| Formula | Space group | Case | Functional | Result |
|---|---|---|---|---|
| Cu(AsF₆)F | Imma | - | r²SCAN | magnetic moment 0.00 μB/atom |
| ZnInAlSe₄ (zinc indium aluminum selenide) | I4̄ | electrons in the conduction band | HSE06+SOC | absolute Seebeck coefficient S(T = 300 K) at doping level N = 1e+18 cm⁻³ -281 μV/K; absolute Seebeck coefficient S(T = 300 K) at doping level N = 1e+19 cm⁻³ -113 μV/K; absolute Seebeck coefficient S(T = 300 K) at doping level N = 1e+20 cm⁻³ -31 μV/K |
| La2Rh4GeSi3 | P-4m2 | - | r²SCAN | bulk modulus B_0 150 GPa |
| MgNi₃C (magnesium nickel carbide) | Pm3̄m | neutral point defect Vac_{C}, C-rich | r²SCAN | unrelaxed defect formation energy 0.02 eV; net moment change 1.6 μB |